First-principles data

According to PET-OMat-S (machine-learned potential), B2 NiAl has a volume of the conventional unit cell of 24.03 Å³ and a number of formula units Z of 1.